First-principles data

Sn₂Ti₃S₅Se₅ in P3m1, #156 by r²SCAN+rVV10 → cell volume 335.6 Å³, number of formula units Z 1
Bi₂MgTe₄ in R3̄m, #166 by rVV10 → unit cell volume (hexagonal axes, Z = 3) 706.0 Å³